Calculated properties

TlInAl₂Cl₈ (space group R-3) by r2SCAN+rVV10 => per-atom electron population of the occupied Tl(6s) states 2.0, normalized first moment of the occupied Tl 6s projected density of states about the VBM -3.22 eV, per-atom electron population of the occupied Tl(6p) states 0.6, per-atom electron population of the occupied In(5s) states 2.0, normalized first moment of the occupied In 5s projected density of states about the VBM -1.46 eV, per-atom electron population of the occupied In(5p) states 0.6